## hexagonal SnPtSc (space group No. 190)
DFT-r2SCAN results
net magnetic moment: 0.00 μB/formula unit

## monoclinic RuY₂LiO₆ (space group No. 12)
DFT-PBEsol results
remark: another spin order may be lower
net magnetic moment: 3.0 μB/formula unit

## tetragonal Ru₂Eu₃H₁₀ (space group No. 115)
DFT-r2SCAN results
remark: the magnetic order is undecided
net magnetic moment: 20.7 μB/formula unit

## monoclinic Ce₂CaK₃O₆ (space group No. 12)
r2SCAN+U results
net magnetic moment: 1.00 μB/formula unit

## hexagonal Co₃Nb₃Ge₂Si (space group No. 189)
DFT (LDA) results
remark: doubtful
net magnetic moment: 0.01 μB/formula unit

## orthorhombic Sn₃TlBa₄ (space group No. 25)
DFT-r2SCAN results
net magnetic moment: 0.00 μB/formula unit

## NiSeO3 (space group Pnma)
TM results
remark: not the ground state
net magnetic moment: 2.0 μB/formula unit

## tetragonal Co₅Ru₄ (space group No. 139)
GAM results
remark: another spin order may be lower
net magnetic moment: 11.78 μB/formula unit

## monoclinic In₃CuNa₂ (space group No. 8)
DFT-r2SCAN results
net magnetic moment: 0.00 μB/formula unit

## tetragonal PbSrBr₂F₂ (space group No. 99)
DFT-HSE06 results
net magnetic moment: 0.00 μB/formula unit

## hexagonal GaVNbC (space group No. 187)
DFT-r2SCAN results
net magnetic moment: 0.00 μB/formula unit

## PaU3MoRe (space group P3m1)
r2SCAN+rVV10 results
net magnetic moment: 0.00 μB/formula unit

## orthorhombic InNbHf₂ (space group No. 63)
DFT-r2SCAN results
net magnetic moment: 0.00 μB/formula unit

## tetragonal Pd₂ZrScLi₂ (space group No. 99)
DFT-r2SCAN results
remark: the magnetic order is undecided
net magnetic moment: 0.00 μB/formula unit

## tetragonal MnSr₂O₂F₂ (space group No. 139)
DFT-r2SCAN results
remark: not the ground state; doubtful: the run may have ended in a false, metastable or unconverged electronic or spin state
net magnetic moment: 3.12 μB/formula unit

## monoclinic InLi₅O₄ (space group No. 10)
r2SCAN+rVV10 results
net magnetic moment: 0.00 μB/formula unit

## orthorhombic Mo₂MgO₄ (space group No. 62)
r2SCAN+U results
net magnetic moment: 0.00 μB/formula unit

## orthorhombic Fe₂HfB₄ (space group No. 71)
DFT-r2SCAN results
remark: the magnetic order is undecided
net magnetic moment: 4.95 μB/formula unit

## cubic Co₂NbSb (space group No. 225)
rMGGAC results
remark: other calculations of this phase find no net moment
net magnetic moment: 3.99 μB/formula unit

## monoclinic MnLuLa₂O₆ (space group No. 14)
DFT-PBE results
net magnetic moment: 0.00 μB/formula unit

## rhombohedral Al₂Ru₃MnZr₆O₂ (space group No. 166)
DFT-PBEsol results
remark: the magnetic order is undecided
net magnetic moment: 1.06 μB/formula unit

## orthorhombic manganese metastannate (MnSnO₃) (space group No. 62)
r2SCAN+U results
net magnetic moment: 0.00 μB/formula unit

## hexagonal Al₃SiS₆ (space group No. 174)
DFT-r2SCAN results
net magnetic moment: 0.00 μB/formula unit

## InGeSe3 (space group P-31m)
DFT-r2SCAN results
net magnetic moment: 0.00 μB/formula unit